Q: What does LDA give for LuScS$_{2}$BrCl (Pmm2, No. 25)?
A: The lowest Γ-point phonon frequency excluding acoustic modes (imaginary reported as negative) is 53.99 1/cm.

Task: estimate the r2SCAN+U result for NiAlCrO$_{4}$ (P4$_{1}$, No. 76) (T = 600 K).
Answer: frequency ω at which the normalized cumulative κ$_{L}$ of 100 nm grains reaches 50% 107 1/cm and frequency ω at which the normalized cumulative κ$_{L}$ of 100 nm grains reaches 90% 317 1/cm